First-principles data

YbPdIn2 in Cmcm | r²SCAN | electronic density of states at the Fermi level N(E_F) 0.73 per eV per atom
Ca2Ni3CuSi2 in P3m1, No. 156 | GGA-PBEsol | cell volume per atom 16.7 Å³/atom
I-42d ZnSiAs2(100) on Pnma BaI2(100) | r2SCAN+rVV10 with HSE06 band edges | hole barrier from the film into the substrate 1.94 eV | electron barrier from the substrate into the film -0.262 eV
V15Mn in Cmmm, No. 65 | r²SCAN | resistivity × MFP, worst axis 9.85 ×10⁻¹⁶ Ω m² | degree of transport spin polarisation 14 %
Rb2TbNpO6 in Fm-3m, No. 225 | r2SCAN shifted to the HSE06 gap | direct optical absorption onset E_onset at 10 μm⁻¹ 3.96 eV | α_dir(589 nm) 0.00 per μm | maximum theoretical PV efficiency for a 0.5-micrometer-thick absorber (direct absorption only) 0.6 %
rhombohedral Al4C3 in R-3m, Al vacancy, site 6c at 0 0 0.29 | r2SCAN with HSE06 band edges | ε(2−/3−) − E_v 1.67 eV | E_c − ε(2−/3−) 0.49 eV
Zr4NbZn3 in P4/mmm, No. 123 | r²SCAN | mean imaginary part of the interband dielectric function from 800 to 2500 nm 35
AuAl5Te8 in P-42m, No. 111, at a temperature of 600 K | r2SCAN+rVV10 | frequency at 50% cumulative lattice thermal conductivity 53 cm-1 | frequency at 90% cumulative lattice thermal conductivity 244 cm-1
KSnO(PO4) in Pna21, Ba on K's site, site 4a at 0.13 0.78 0.26 | r2SCAN with HSE06 band edges (remark: further charges may be stable) | number of unpaired electrons per defect of charge +1 0.00 | number of unpaired electrons per defect of charge 0 1
Cs2NaTi3F12 in R-3m, No. 166 | r2SCAN+U | electric field gradient V_zz at Cs 0.23 ×10²¹ V/m² | asymmetry parameter η of the Cs EFG tensor 0.00 | modulus of the cesium nuclear quadrupole coupling e²Qq/h 0.019 MHz | max. NQR freq. (Cs) 0.004 MHz | electric field gradient V_zz at Na 0.77 ×10²¹ V/m² | asymmetry parameter η of the Na EFG tensor 0.00
Rb2HgPdF6 in Fm-3m | r²SCAN | Pd-projected spin moment magnitude from a calculation with spin-orbit coupling 1.31 μB
In2Se2S in C2/m, No. 12, at a temperature of 300 K | r2SCAN+rVV10 | 3rd-order/2nd-order force ratio in percent for thermal displacements with classical statistics 20 | percent of heat-carrying phonon scattering due to four-phonon processes 8 | tunnelling contribution as a percentage of thermal conductivity 5